Simulation summary

At the optB86b-vdW level, Li2PbI4 in P3m1 shows a theoretical density of 4.71 g cm⁻³ and an E_compound − E_competing phases of 39 meV atom⁻¹.
At the HSE06 with spin-orbit coupling level, BaSrNp2N6 in I222 shows a calculated VBM–CBM gap of 1.09 eV.
According to PBEsol, Mo2CGe in P63/mmc has a volume of 13.0 Å^3/atom.
At the r²SCAN+rVV10 level, Mn2SrAs2 in I4/mmm shows a ΔHf of -0.93 eV atom⁻¹.
At the r²SCAN level, IrZr2N2 in I4/mmm shows a volume of 12.7 Å^3/atom.
At the r²SCAN, from the elastic constants level, Zn2GaSbN4 in Pc shows a vL (polycrystal) of 6.57 km s⁻¹, a polycrystalline shear wave velocity vs of 3.61 km s⁻¹ and a ΘD (elastic) of 515 K.
According to r²SCAN, AlAg in P63/mmc has a density of states within about 0.2 eV of the Fermi energy of 0.310 states/eV per atom, a mean carrier speed at the Fermi energy of 8.578 10⁵ m/s, a GH of 33.27 GPa, a Young's modulus (Voigt–Reuss–Hill average) of 90.05 GPa, an elastic stiffness coefficient c11 of 139.5 GPa and an elastic stiffness coefficient c12 of 93.11 GPa.
At the r²SCAN level, Sr2NiTeO6 in P-1 shows a ΔHf of -2.14 eV atom⁻¹.
According to r²SCAN, for the best-conducting or the mean polarisation, SnPtMg in R-3m has a lowest plasmon energy (best-conducting or mean polarization) of 14.79 eV.
At the the Wannier-Mott model (on r²SCAN's masses and permittivity) level, InBaLiAs2 in P21/c shows a Wannier-Mott exciton radius of 45.7 angstrom and a Wannier-Mott exciton binding energy of 0.017 eV.
According to DD-r²SCANH with spin-orbit coupling, BeZnSe2 in I-42d has a calculated VBM–CBM gap of 3.94 eV.
At the r²SCAN level, Nb2Ba5O10 in C2 (species: CO2 H2O) shows an exothermicity of the CO2 uptake reaction of 2.69 eV per molecule, a CO2 uptake by weight in the first reaction step of 4.3 %, an exothermicity of the H2O uptake reaction of 1.52 eV per molecule and a H2O uptake by weight in the first reaction step of 1.7 %.